Formula	Space group	System	Theory	Heat of solution of the dopant [eV]	Heat of solution of the dopant at saturation [eV]	Change of volume by one atom of the dopant [Å³]	Binding energy of the dopant with a vacancy [eV]
Y16VRh15	Fm-3m	dilute V solute	r²SCAN	0.73	0.77	5.2	-0.38